Simulation summary

formula; symmetry; system; functional; cRPA Hubbard U for the frontier d bands [eV]; Hund's exchange J_H of the frontier d bands from constrained RPA [eV]; correlation strength U/W of the frontier d bands from constrained RPA; ratio of the intersite electron-transfer energy cost to the hopping-induced orbital broadening
Ba2ZrNbO6; Fm-3m; bands: r2scan; constrained RPA (on r2SCAN's bands without spin); 2.6; 0.24; 1.36; 0.98